At the r²SCAN+rVV10 with HSE06 band edges level, O on the P site in orthorhombic SiP2 (Pbam) (site 4g at 0.17 0.3 0) shows a number of unpaired electrons (q = +1) of 0.00, a number of unpaired electrons (q = 0) of 1 and a number of unpaired electrons (q = -1) of 0.00.

According to r²SCAN+rVV10, P-3m1 SiTe2(01-11) on I4/mmm SnF4(001) has a minimum atom–atom distance between film and substrate of 2.92 Å and an interfacial dipole shift of -2.32 eV.

According to r2SCAN, ScZr2Co (Pnma) has a modulus of the zirconium nuclear quadrupole coupling e²Qq/h of 21.0 MHz, a highest-frequency Zr NQR line of 5.63 MHz, a principal component of the electric field gradient at the cobalt site of 7.49 ×10²¹ V/m², an EFG asymmetry (Co) of 0.21, a modulus of the cobalt nuclear quadrupole coupling e²Qq/h of 76.1 MHz and a highest-frequency Co NQR line of 16.2 MHz.

At the r2SCAN level, Cs3Rb2PuO6 (C2/m) shows an electron density-of-states effective mass of 11 mₑ, an electron effective density of states (Nc) at room temperature of 9.4e+20 per cm³, a ΔE to next CB (same spin) of 0.00 eV, a spin splitting between the conduction band edges of 0.17 eV, a hole mass of 2.9 mₑ and a density of states effective mass of holes of 4.1 mₑ.

According to r2SCAN, Hf4AgIn (Cmmm) has an electron count per formula unit in the interstitial region of 0.35.

At the r2SCAN level, BaLaZnNbO6 (P1) (remark: signs depend on the cell's orientation) shows an e11 coefficient of 0.05 C m⁻², an e12 coefficient of -0.35 C m⁻², an e13 coefficient of 0.43 C m⁻², an e14 coefficient of -0.11 C m⁻², an e15 coefficient of -0.26 C m⁻² and an e16 coefficient of 0.03 C m⁻².

According to PET-OMAD-S (machine-learned potential), Mg6Pd8BiAs (P2/m) (remark: without LO-TO splitting) has a maximum zone-center phonon frequency (no LO-TO splitting) of 289 cm^-1.

At the r2SCAN level, In5GaAs6 (C222) shows a lowest zone-center optical phonon frequency (negative if imaginary) of 52.88 cm^-1, an average lattice thermal conductivity at room temperature of 15.92 W m⁻¹ K⁻¹ and a Tr(κL)/3 at room temperature with zero isotopic mass variance of 15.95 W m⁻¹ K⁻¹.

According to r2SCAN, BaTiTeO6 (P312) has a modulus of the oxygen nuclear quadrupole coupling e²Qq/h of 5.61 MHz and a highest-frequency O NQR line of 1.68 MHz.

At the HSE06 level, rock-salt CaO (Fm-3m) shows a calculated direct band gap of 5.73 eV, a mass density of 3.37 g cm⁻³ and an energy relative to the most stable decomposition products of -919 meV/atom. Experimentally, it has a smallest direct gap of 6.88 eV (NaCl type, single crystal, 2 K, direct gap at X point) and a density of 3.32 g/cm³ (lime, cubic).

According to r²SCAN+rVV10, SmErO3 (Pnma) has a cell volume per atom of 14.1 Å3/atom.

According to r²SCAN+rVV10, Fm-3m PbSe(110) on R-3m CuAlO2(01-12) has an ideal work of separation of 0.80 J m⁻², a minimum atom–atom distance between film and substrate of 2.63 Å and an interfacial dipole shift of -0.07 eV.

According to r2SCAN, MgIr2Al2 (P4/mbm) has a worst-axis ρ0λ of 16.3 ×10⁻¹⁶ Ω m².

At the r2SCAN level, the RbInP2O7 (100) surface (P21/c) (top layer O, then O and PO) shows a surface energy of 0.66 J m⁻².

At the r2SCAN level, YPd4In (F-43m) shows a λ_dip (reflectance) of 620 nm and a reflectance at the local minimum of the reflection spectrum of 56 %.

At the r²SCAN + SOC level, RhAs2 (P21/c) (remark: The undoped crystal's own electrons and holes change the coefficient by 10 μV/K or more up to 10¹⁹ per cm³ at 600 K and up to 10²⁰ at 900 K, and the second set's often at heavier doping and lower temperature too. Those values hang on the gap, and on giving electrons and holes the same relaxation time. r2SCAN usually makes a gap too narrow. HSE06 gives these bands a gap of 0.68 eV) shows an undoped electrical conductivity over relaxation time along the best-conducting direction at room temperature of 0.0013 ×10¹⁸ per Ω m s, an undoped electrical conductivity over relaxation time along the best-conducting direction at 600 K of 0.26 ×10¹⁸ per Ω m s, an undoped electrical conductivity over relaxation time along the best-conducting direction at 900 K of 2.1 ×10¹⁸ per Ω m s, a second-largest principal value of intrinsic σ/τ at room temperature of 0.00082 ×10¹⁸ per Ω m s, a second-largest principal value of intrinsic σ/τ at 600 K of 0.17 ×10¹⁸ per Ω m s and a second-largest principal value of intrinsic σ/τ at 900 K of 1.5 ×10¹⁸ per Ω m s.